Task: estimate the r2SCAN+rVV10 result for a-Sb0.48Te0.35Se0.17 (remark: a learned potential made the glass).
Answer: harmonic heat capacity (100 K) 0.177 J/(g K), harmonic heat capacity (150 K) 0.196 J/(g K), harmonic heat capacity (200 K) 0.203 J/(g K), harmonic heat capacity (250 K) 0.207 J/(g K), harmonic heat capacity (300 K) 0.209 J/(g K) and harmonic heat capacity (400 K) 0.211 J/(g K)

Q: What does r2SCAN+rVV10 give for amorphous Si83B17 oxide (remark: a learned potential made the glass; the cells have voids)?
A: The harmonic heat capacity (500 K) is 0.999 J/(g K) and the harmonic heat capacity (600 K) is 1.07 J/(g K).

Task: estimate the r2SCAN+rVV10 result for amorphous Ta95Hf5 oxide (remark: a learned potential made the glass).
Answer: harmonic heat capacity (100 K) 0.125 J/(g K), harmonic heat capacity (150 K) 0.184 J/(g K), harmonic heat capacity (200 K) 0.229 J/(g K), harmonic heat capacity (250 K) 0.264 J/(g K), harmonic heat capacity (300 K) 0.290 J/(g K) and harmonic heat capacity (400 K) 0.325 J/(g K)

Q: What does r2SCAN+rVV10 give for a-Si0.78La0.22O1.89 (remark: a learned potential made the glass)?
A: The harmonic heat capacity (500 K) is 0.702 J/(g K) and the harmonic heat capacity (600 K) is 0.742 J/(g K).

Q: What does r2SCAN+rVV10 give for a-Ta0.55Al0.25La0.13Si0.07O2.08 (remark: a learned potential made the glass)?
A: The harmonic heat capacity (500 K) is 0.417 J/(g K) and the harmonic heat capacity (600 K) is 0.434 J/(g K).

Q: What does r2SCAN+rVV10 give for a-Te0.47As0.31Ge0.22 (remark: a learned potential made the glass)?
A: The harmonic heat capacity (100 K) is 0.189 J/(g K), the harmonic heat capacity (150 K) is 0.218 J/(g K), the harmonic heat capacity (200 K) is 0.231 J/(g K), the harmonic heat capacity (250 K) is 0.238 J/(g K), the harmonic heat capacity (300 K) is 0.242 J/(g K) and the harmonic heat capacity (400 K) is 0.246 J/(g K).

Task: estimate the r2SCAN+rVV10 result for amorphous silicon-nitrogen-hydrogen (42.1 at.% Si, 50.2 at.% N and 7.7 at.% H, 2.9 g/cm3) (remark: a learned potential made the glass).
Answer: harmonic heat capacity (100 K) 0.164 J/(g K), harmonic heat capacity (150 K) 0.321 J/(g K), harmonic heat capacity (200 K) 0.471 J/(g K), harmonic heat capacity (250 K) 0.604 J/(g K), harmonic heat capacity (300 K) 0.717 J/(g K) and harmonic heat capacity (400 K) 0.886 J/(g K)

Q: What does r2SCAN+rVV10 give for a-Ge0.5Se0.29Te0.21 (remark: a learned potential made the glass)?
A: The harmonic heat capacity (100 K) is 0.213 J/(g K), the harmonic heat capacity (150 K) is 0.249 J/(g K), the harmonic heat capacity (200 K) is 0.265 J/(g K), the harmonic heat capacity (250 K) is 0.273 J/(g K), the harmonic heat capacity (300 K) is 0.278 J/(g K) and the harmonic heat capacity (400 K) is 0.283 J/(g K).

Q: What does r²SCAN give for amorphous Zr0.67Cu0.33 alloy (remark: a learned potential made the glass)?
A: The harmonic heat capacity (500 K) is 0.299 J/(g K) and the harmonic heat capacity (600 K) is 0.300 J/(g K).

Q: What does r2SCAN+rVV10 give for amorphous Si61La39 oxide (remark: a learned potential made the glass)?
A: The harmonic heat capacity (500 K) is 0.584 J/(g K) and the harmonic heat capacity (600 K) is 0.613 J/(g K).

Task: estimate the r2SCAN+rVV10 result for a-Ti0.55Ta0.45O2.23 (remark: a learned potential made the glass).
Answer: harmonic heat capacity (100 K) 0.161 J/(g K), harmonic heat capacity (150 K) 0.248 J/(g K), harmonic heat capacity (200 K) 0.317 J/(g K), harmonic heat capacity (250 K) 0.370 J/(g K), harmonic heat capacity (300 K) 0.409 J/(g K) and harmonic heat capacity (400 K) 0.461 J/(g K)

Q: What does r2SCAN+rVV10 give for amorphous hafnium lutetium aluminum oxynitride (Lu/(Hf+Lu+Al) = 0.16, Al/(Hf+Lu+Al) = 0.11, N/(N+O) = 0.5) (remark: a learned potential made the glass)?
A: The harmonic heat capacity (500 K) is 0.301 J/(g K) and the harmonic heat capacity (600 K) is 0.311 J/(g K).

Q: What does r2SCAN+rVV10 give for a-SiN (atomic ratio Si:N = 90:10, 2.432 g/cm3) (remark: a learned potential made the glass)?
A: The harmonic heat capacity (500 K) is 0.844 J/(g K) and the harmonic heat capacity (600 K) is 0.869 J/(g K).

Task: estimate the r2SCAN+rVV10 result for a-Si0.61Mg0.28Al0.11O1.67 (remark: a learned potential made the glass).
Answer: harmonic heat capacity (500 K) 1.00 J/(g K) and harmonic heat capacity (600 K) 1.06 J/(g K)

Q: What does r2SCAN+rVV10 give for amorphous Si60K21Ca19 oxide (remark: a learned potential made the glass; the cells have voids)?
A: The harmonic heat capacity (100 K) is 0.318 J/(g K), the harmonic heat capacity (150 K) is 0.460 J/(g K), the harmonic heat capacity (200 K) is 0.571 J/(g K), the harmonic heat capacity (250 K) is 0.660 J/(g K), the harmonic heat capacity (300 K) is 0.732 J/(g K) and the harmonic heat capacity (400 K) is 0.838 J/(g K).

Q: What does r2SCAN+rVV10 give for amorphous silicon-nitrogen-hydrogen (30.8 at.% Si, 43.4 at.% N and 25.8 at.% H, 2.3 g/cm3) (remark: a learned potential made the glass)?
A: The harmonic heat capacity (500 K) is 1.16 J/(g K) and the harmonic heat capacity (600 K) is 1.25 J/(g K).